DFT results

When the $\mathrm{Te_{As}}$ defect in RuTaAs [F$\bar{4}$3m, cubic] is calculated with DD-RSH-CAM, the transition level above valence band (+1/0) is 1.12 eV and the transition level below conduction band (+1/0) is 0.00 eV. We ran r²SCAN with HSE06 band edges on Cl on O's site in inverse spinel MgGa2O4 [Imma] (site 8i at 0.24 0.25 0.0) (remark: further charges may be stable) and found that its transition level above valence band (+1/0) is 4.51 eV and its transition level below conduction band (+1/0) is 0.04 eV.